{"compound": "tetragonal ZnIn2GeN4", "space_group": "#121", "system": "negative charge carriers (e⁻)", "method": "r²SCAN+SOC", "remark": "The undoped crystal's own electrons and holes change the coefficient by 10 μV/K or more up to 10¹⁸ per cm³ at 900 K, and the second set's often at heavier doping and lower temperature too. Those values hang on the gap, and on giving electrons and holes the same relaxation time. r2SCAN usually makes a gap too narrow. HSE06 gives these bands a gap of 1.54 eV", "highest power factor normalised by the relaxation time at 300 K [×10¹⁰ W/(m K² s)]": 1.2, "highest power factor normalised by the relaxation time at 600 K [×10¹⁰ W/(m K² s)]": 3.3, "highest power factor normalised by the relaxation time at 900 K [×10¹⁰ W/(m K² s)]": 6.0}
{"compound": "monoclinic Sr3Al2As4(110) surface", "space_group": "#15", "system": "top layer Sr, then As, from the bulk band edges", "method": "r²SCAN+rVV10", "CBM depth below vacuum [eV]": 1.79}
{"compound": "orthorhombic Mg2NiO3", "space_group": "#71", "method": "r²SCAN+U", "rate of change of the band gap with pressure [meV/GPa]": 10.6, "calculated volumetric deformation potential of the energy gap [eV]": -1.91, "calculated derivative of the smallest direct gap with respect to ln V [eV]": -2.10, "d ln μ/d ln V of the magnetic moment μ": 0.03, "bulk modulus −V(∂P/∂V) [GPa]": 180}
{"compound": "C18H18CuN8O16", "space_group": "P-1", "method": "r²SCAN+rVV10", "3d-projected electron count per Cu site in the occupied bands": 9.2, "DOS-weighted average of E − E_VBM over occupied Cu 3d states [eV]": -2.01, "2p-projected electron count per C site in the occupied bands": 2.5, "DOS-weighted average of E − E_VBM over occupied C 2p states [eV]": -5.31, "2p-projected electron count per O site in the occupied bands": 4.4, "DOS-weighted average of E − E_VBM over occupied O 2p states [eV]": -3.84}
{"compound": "SrCaF4", "space_group": "R-3m", "method": "DFT (r2SCAN)", "in-plane (ab) electron effective mass [m_0]": 0.55, "electron effective mass me* along the c direction [m_0]": 0.56}
{"compound": "Ca6CoN5", "space_group": "P63/mcm", "method": "DFT (r2SCAN)", "absolute value of the nuclear quadrupole coupling constant of cobalt [MHz]": 136, "maximum cobalt nuclear quadrupole resonance (NQR) frequency [MHz]": 29.2}
{"compound": "tetragonal dinickel boride (Ni2B)", "space_group": "#140", "system": "substitutional sodium impurity at the nickel site (Na_Ni), 1 in 16", "method": "PET-OMat-S (machine-learned potential)", "ΔE_sub [eV]": 2.72}
{"compound": "tetragonal HfTiN2", "space_group": "#141", "method": "DFT (r2SCAN)", "remark": "without LO-TO splitting", "highest optical phonon frequency at Γ [cm^-1]": 555}
{"compound": "trigonal YCu3S3", "space_group": "#162", "method": "DFT (r2SCAN)", "B0 [GPa]": 87}
{"compound": "monoclinic magnesium niobate (MgNb2O6)", "space_group": "#14", "method": "DFT (r2SCAN)", "static εr": 21.9, "experiment": "MgNb2O6 (Pbcn): static permittivity 21.4 (ceramic, at microwave frequency)"}
{"compound": "tetragonal lanthanum oxybromide (LaOBr)", "space_group": "#129", "system": "free holes", "method": "HSE06+SOC", "Seebeck coefficient at 900 K and a carrier concentration of 1e+18 cm⁻³ [μV K⁻¹]": 771, "Seebeck coefficient at 900 K and a carrier concentration of 1e+19 cm⁻³ [μV K⁻¹]": 573, "Seebeck coefficient at 900 K and a carrier concentration of 1e+20 cm⁻³ [μV K⁻¹]": 376, "Seebeck coefficient at 900 K and a carrier concentration of 1e+21 cm⁻³ [μV K⁻¹]": 190}
{"compound": "triclinic C11H12N4", "space_group": "#2", "method": "r²SCAN+rVV10", "elastic modulus c44 [GPa]": 10.7, "elastic modulus c55 [GPa]": 3.3, "elastic modulus c66 [GPa]": 6.1, "elastic modulus c14 [GPa]": 1.1, "elastic modulus c15 [GPa]": 1.0, "elastic modulus c16 [GPa]": 1.1}
{"compound": "α″-Fe8N(101) surface", "system": "12.4 Å film", "method": "DFT (r2SCAN)", "magnetic moment [μB/atom]": 2.43}
{"compound": "hexagonal niobium diselenide (NbSe2)", "space_group": "#186", "method": "r²SCAN+rVV10", "density of states at the Fermi level [per eV per atom]": 0.34}
{"compound": "Fe2Co3Ni2", "space_group": "C2/m", "method": "DFT (r2SCAN)", "smallest cobalt–cobalt separation d_min [Å]": 2.38, "smallest nickel–nickel separation d_min [Å]": 2.40, "first-neighbor distance r(Fe–Co) [Å]": 2.48}
{"compound": "rhombohedral RhTe6Cl3", "space_group": "#167", "system": "neutral tellurium self-interstitial (Te_i), 40-atom cell", "method": "HSE06+D3(BJ)", "calculated maximum bandgap in the neighbourhood of the Fermi energy [eV]": 1.528, "calculated HOMO-LUMO gap [eV]": 1.528}
{"compound": "monoclinic Rb2ScNpSe4", "space_group": "#10", "method": "r²SCAN+rVV10", "distance to the convex hull [meV per atom]": 20, "atomization energy per atom [eV per atom]": 4.51, "mass density [g/cm^3]": 5.39, "DFT+SOC formation energy [eV per atom]": -1.765}
{"compound": "La2ZnMoO6", "space_group": "P-1", "method": "r²SCAN+U", "B0 [GPa]": 156}
{"compound": "delafossite AgScO2", "method": "DFT (r2SCAN)", "mass density [g/cm^3]": 5.57, "formation energy with respect to competing phases [meV per atom]": -32, "atomization energy per atom [eV per atom]": 5.64}
{"compound": "orthorhombic Ba4GeSiS8(110) surface", "space_group": "#26", "system": "top layer 2 S (out of Ba2GeSiS4), then Ba2GeSiS2 (out of Ba2GeSiS4) and 3 S", "method": "r²SCAN+rVV10", "outward displacement of the outermost S atoms relative to the slab centre [Å]": -0.02}
{"compound": "tetragonal CuAu6Zn2", "space_group": "#136", "method": "DFT (r2SCAN)", "formation energy from the elements [eV per atom]": -0.14}
{"compound": "monoclinic Ga4AlN3P2(100) surface", "space_group": "#5", "system": "3.8 Å film", "method": "DFT-PBEsol", "E_surf [J/m²]": 1.55}
{"compound": "cubic Mg4Al6O12S(321) surface", "space_group": "#217", "method": "DFT (r2SCAN)", "remark": "may be polar", "E_surf [J/m²]": 1.76}
{"compound": "Ca8AuBi5", "space_group": "I-4", "method": "r²SCAN+rVV10 shifted to the HSE06 gap", "calculated absorption onset energy minus bandgap [eV]": 0.31, "direct-transition absorption onset at α = 10 × 10⁴ cm⁻¹ [eV]": 1.29, "α_dir(589 nm) [per μm]": 28, "photovoltaic efficiency limit of a 0.5 μm film from direct optical transitions [%]": 21.7}